Task: estimate the r2SCAN+U shifted to the HSE06 gap result for FeUO4 (Pca21).
Answer: RI (long-wavelength limit) 2.42, electronic dielectric constant 5.86, index of refraction n for 589 nm light 2.50, optical birefringence (λ → ∞) 0.244, birefringence Δn at 589 nm 0.211 and direct-transition absorption onset at α = 1 × 10⁴ cm⁻¹ 1.57 eV